1. Ca$_5$Si$_2$N$_6$ (C2/m): r2SCAN meta-GGA density ρ 3.08 g/cm³, E$_{compound}$ − E$_{competing}$ phases -30 meV atom⁻¹, cohesive energy (E$_{coh}$) 5.08 eV atom⁻¹
2. Mg$_{30}$CoMnO$_{32}$ (P4/mmm): HSE06 hybrid DFT computed band gap E$_g$ 3.83 eV
3. Cu (100) (Fm-3m)/GaN (11-20) (P6$_3$mc) stack: r2SCAN+rVV10 shortest nearest-neighbor distance across the interface 2.02 Å, interface dipole -0.00147 eV
4. Cs$_2$I$_2$S$_5$O (Cm): HSE06 hybrid DFT electron band mass 0.44 m_0
5. YAgTe$_2$ (C2/m): r2SCAN meta-GGA computed minimum direct energy gap 1.450 eV
6. Ca$_4$PNSe (Cmcm), (0 0 1) slab, terminated by half a plane of Ca over Ca$_2$PNSe: r2SCAN meta-GGA energy of the lowest unoccupied surface state below the CBM 0.15 eV, directionally averaged tensile surface stress 0.6 N/m
7. Fe2TcCl8 (C2/m): r2SCAN+U+rVV10 V$_{zz}$ at the Fe nucleus 14.5 ×10²¹ V/m², EFG asymmetry parameter η at the Fe site 0.15, V$_{zz}$ at the Tc nucleus 2.27 ×10²¹ V/m², EFG asymmetry parameter η at the Tc site 0.95, magnitude of e²qQ/h at the Tc site 7.07 MHz, highest Tc NQR frequency 1.09 MHz
8. Ag$_2$Ga$_2$GeO$_6$ (C2/m): r2SCAN meta-GGA phonon contribution to the Helmholtz free energy (T = 50 K) 66 meV atom⁻¹, phonon contribution to the Helmholtz free energy (T = 100 K) 64 meV atom⁻¹, phonon contribution to the Helmholtz free energy (T = 200 K) 54 meV atom⁻¹, phonon contribution to the Helmholtz free energy (T = 298 K) 36 meV atom⁻¹, phonon contribution to the Helmholtz free energy (T = 600 K) -53 meV atom⁻¹, phonon contribution to the Helmholtz free energy (T = 1000 K) -227 meV atom⁻¹
9. Ca$_2$MgFe(CO$_3$)$_4$ (P-1): r2SCAN+U constant-volume specific heat capacity at 298 K 0.777 J/(g K)
10. TiWC (I4$_1$md): SevenNet-l3i5 (machine-learned potential) (remark: doubtful: it relaxed to a cell whose proportions differ from the given one's by over 8%) c$_{44}$ 91.12 GPa, polycrystalline Poisson's ratio ν (Hill average) 0.351, v$_L$ (polycrystal) 5.508 km/s, polycrystalline shear wave velocity 2.642 km/s, Θ$_D$ (elastic) 379.6 K
11. FeRuO$_4$ (P2$_1$/c): r2SCAN meta-GGA volume 10.3 Å³/atom
12. Ta$_3$NbIn$_2$C$_2$ (P3m1): r2SCAN meta-GGA reflectivity for light of wavelength 450 nm 48 %, reflectivity for light of wavelength 550 nm 46 %, reflectivity for light of wavelength 633 nm 45 %, reflectivity for light of wavelength 650 nm 45 %